Calculated properties

## WMoFeB2 in Imm2
r²SCAN results
5d orbital population per W atom (occupied states): 4.9
band center ε_5d − E_F of occupied W states: -3.69 eV
4d orbital population per Mo atom (occupied states): 5.2
band center ε_4d − E_F of occupied Mo states: -3.52 eV
3d orbital population per Fe atom (occupied states): 6.8
band center ε_3d − E_F of occupied Fe states: -2.77 eV

## TaAu3Zn2 in P4/mmm
HSE results
DOS near E_F (about ±0.2 eV): 0.320 states/eV per atom

## La3CuO6 in P2/m, (110) surface, top layer O, then O and LaO, from the bulk band edges
HSE results
CBM depth below vacuum: 4.0 eV

## FeGeOSe in Pca21
r2SCAN+rVV10 results
energy above the convex hull: 224 meV per atom
energy of cohesion: 4.31 eV/atom
density: 5.09 g/cc

## K3AgMg4(AsO4)2(PO4)2·4H2O in P1
HSE results
computed energy gap: 4.9 eV

## K2MgCdSb2 in P-4m2
r2SCAN+rVV10 shifted to the HSE06 gap results
n_∞: 2.89
high-frequency dielectric constant: 8.37
refractive index at 589 nm: 3.47
zero-frequency electronic birefringence Δn(0): 0.162
birefringence Δn at 589 nm: 0.299
direct absorption onset at α = 1 μm⁻¹: 1.24 eV

## ScCo6Zn6 in Immm
r²SCAN results
3d orbital population per Sc atom (occupied states): 2.1
band center ε_3d − E_F of occupied Sc states: -2.24 eV
3d orbital population per Co atom (occupied states): 7.9
band center ε_3d − E_F of occupied Co states: -2.52 eV
3d orbital population per Zn atom (occupied states): 10
band center ε_3d − E_F of occupied Zn states: -7.50 eV

## FeNi4Zn5 in P4/mmm
r²SCAN results
B_0: 160 GPa